Within r2SCAN, Ti<sub>12</sub>RhAl<sub>3</sub> in P4/mmm is found to have a Fermi-level density of states of 1.08 per eV per atom. LaCoC2 in P41 was studied in r2SCAN, where its Fermi-level density of states equals 0.067 per eV per atom. Rb2Pu3Se6 in C2/m was studied in r2SCAN+rVV10, where its Fermi-level density of states equals 0.51 per eV per atom. Within r2SCAN+rVV10, telluronevskite (Bi3TeSe2) in P-3m1 is found to have a Fermi-level density of states of 0.045 per eV per atom. TaNb5Ru6 in Immm was studied in r2SCAN, where its Fermi-level density of states equals 0.62 per eV per atom. Within r2SCAN, SmIrIn<sub>2</sub> in Cmcm is found to have a Fermi-level density of states of 0.58 per eV per atom. Within r2SCAN+rVV10, K<sub>3</sub>Pu<sub>2</sub>HfSe<sub>6</sub> in C2/m is found to have a Fermi-level density of states of 0.58 per eV per atom. Within r2SCAN, InTaS2 in P63/mmc is found to have a Fermi-level density of states of 0.35 per eV per atom. TiFeAs in Pnma was studied in r2SCAN, where its Fermi-level density of states equals 0.50 per eV per atom. Within r2SCAN, SrAg<sub>2</sub>Al in R-3m is found to have a Fermi-level density of states of 0.48 per eV per atom. MgPd<sub>4</sub>Au in Cmmm was studied in r2SCAN, where its Fermi-level density of states equals 0.58 per eV per atom. YPdIn<sub>6</sub> in P4/mmm was studied in r2SCAN, where its Fermi-level density of states equals 0.30 per eV per atom. Ce<sub>2</sub>ScB<sub>6</sub>C<sub>3</sub> in P6/mmm was studied in r2SCAN, where its Fermi-level density of states equals 0.42 per eV per atom. Within r2SCAN, ordered PdSn<sub>0.5</sub>Ge<sub>0.5</sub> in P2<sub>1</sub>/c is found to have a Fermi-level density of states of 0.30 per eV per atom. Sr4Al3Ge in Pmm2 was studied in r2SCAN, where its Fermi-level density of states equals 0.65 per eV per atom. Within r2SCAN, TiTa<sub>2</sub>Sn in P4/mmm is found to have a Fermi-level density of states of 0.72 per eV per atom. Within r2SCAN, La<sub>2</sub>Pt<sub>2</sub>Cu in C2/m is found to have a Fermi-level density of states of 0.53 per eV per atom. Within r2SCAN, MoNi8Ir2 in P-1 is found to have a Fermi-level density of states of 1.01 per eV per atom. Within r2SCAN, BaCo<sub>2</sub>Si<sub>2</sub> in I4/mmm is found to have a Fermi-level density of states of 0.29 per eV per atom. Sc8Ni3 in C2/m was studied in r2SCAN, where its Fermi-level density of states equals 0.74 per eV per atom. Within r2SCAN, LaCu<sub>3</sub>Si in Cmcm is found to have a Fermi-level density of states of 0.45 per eV per atom. Within r2SCAN, BaAuInGe<sub>2</sub> in I4mm is found to have a Fermi-level density of states of 0.32 per eV per atom. La<sub>2</sub>Pd<sub>3</sub>PtGa<sub>2</sub> in P3m1 was studied in r2SCAN, where its Fermi-level density of states equals 0.48 per eV per atom. Within r2SCAN, HfNiSb in F-43m is found to have a Fermi-level density of states of 0.49 per eV per atom. ordered La<sub>3</sub>BiTe<sub>0.5</sub>Se<sub>1.5</sub> in C2/m was studied in r2SCAN+rVV10, where its Fermi-level density of states equals 0.44 per eV per atom. Sc<sub>4</sub>MgCu<sub>5</sub> in P4/mmm was studied in r2SCAN, where its Fermi-level density of states equals 0.62 per eV per atom. La<sub>2</sub>CoAg in Amm2 was studied in r2SCAN, where its Fermi-level density of states equals 0.67 per eV per atom. Sr<sub>3</sub>Cu<sub>2</sub>Zn<sub>4</sub> in P-6m2 was studied in r2SCAN, where its Fermi-level density of states equals 0.61 per eV per atom. LaRhAuSi2 in I-4m2 was studied in r2SCAN, where its Fermi-level density of states equals 0.65 per eV per atom. Within r2SCAN, MgRhAg in P3m1 is found to have a Fermi-level density of states of 0.44 per eV per atom. Sc<sub>2</sub>FePt<sub>3</sub>Si<sub>4</sub> in P-4m2 was studied in r2SCAN, where its Fermi-level density of states equals 0.46 per eV per atom. Within r2SCAN, Ca<sub>2</sub>Ni<sub>3</sub>PdP<sub>4</sub> in P-4m2 is found to have a Fermi-level density of states of 0.52 per eV per atom.